Calculated properties

Calculations on monoclinic MnFeSe2I [P2] with r²SCAN+rVV10 yield a magnetic moment of 0.00 μB per atom.